We ran r2SCAN on Hf6IrSn2 (P-62m, no. 189) and found that its DOS(EF) (with SOC) is 0.63 per eV per atom.
We ran r2SCAN on Ba2Mn3As2O2 (I-4m2, no. 119) and found that its lowest zone-centre optic mode frequency (negative when imaginary) is 72.71 cm⁻¹.
When Mg5Au (Cmmm, no. 65) is calculated with r2SCAN, the volume-normalised absorption cross-section of a small spherical particle in water over 400–700 nm is 6.9 μm²/μm³ and the volume-normalised absorption cross-section of a small spherical particle in water over 700–1350 nm is 2.4 μm²/μm³.
We ran r2SCAN on WMo3 (Cmmm) and found that its formation enthalpy is 0.00 eV per atom.
We ran r2SCAN+U on Ca2CoO4 (P21/c, no. 14) and found that its Vzz(Co) is 4.72 ×10²¹ V/m², its ηQ(Co) is 0.35, its Co NQCC (absolute value) is 47.9 MHz and its highest zero-field quadrupole resonance frequency of the Co nuclei is 10.1 MHz.
When Zr3Fe (C2/m, no. 12) is calculated with r2SCAN, the RMS atomic displacement (Zr, a axis, 298 K) is 0.085 Å, the square root of the b-axis mean-square displacement of Zr at 298 K is 0.087 Å, the rms displacement of Zr along c at 298 K is 0.087 Å, the RMS atomic displacement (Fe, a axis, 298 K) is 0.098 Å, the square root of the b-axis mean-square displacement of Fe at 298 K is 0.084 Å and the rms displacement of Fe along c at 298 K is 0.100 Å.
When Pb2Cd6Se4Te3S (Fmm2, no. 42) is calculated with HSE06, the volume per atom is 33.3 Å³/atom.
When C14H18N2O3S (P-1) is calculated with r2SCAN+rVV10, the calculated smallest direct gap is 2.75 eV.